Calculated properties

When cubic AuCs (P-43n) is calculated with DFT (r2SCAN), the density is 6.78 g/cm³, the energy above competing phases is 23 meV/atom and the cohesive energy is 2.39 eV/atom. In the lab, AuCs (CsCl type, Pm-3m) shows a density of 7.065 g/cm³.

We ran r²SCAN+rVV10 with HSE06 band edges on a PbBi2Te4/HfS2 heterobilayer (remark: this method failed a lab check: barrier for holes) and found that its hole barrier from the lower sheet into the upper is -1.234 eV.